Compound  Symmetry  Method  Remark  Result
Zn2Cd3SeTe4  #119  DFT-PBEsol  -  cell volume 606.0 Å³; number of formula units Z 2
Ir5VNb2  #38  DFT-PBEsol  -  cell volume 233.6 Å³; number of atoms in the cell 16
BiNiSrBaO6  #216  MACE-MPA-0 (machine-learned potential)  -  cell volume 573.3 Å³; number of formula units Z 4; volume per atom 14.33 Å³
W3Ta2Ti  #123  DFT-r2SCAN  -  cell volume 99.13 Å³; number of formula units Z 1
InMgSc6  #225  DFT-r2SCAN  -  cell volume (Z = 4) 759.0 Å³; volume per atom 23.72 Å³
GeO2  C2/m  DFT-PBE  -  cell volume (Z = 8) 271.2 Å³
RbFrSe3S  #8  DFT-r2SCAN  doubtful: it relaxed to a cell whose proportions differ from the given one's by over 8%  cell volume (12 atoms) 418.5 Å³
ZnSnPbS3  #107  DFT-PBEsol  -  cell volume (Z = 2) 271.0 Å³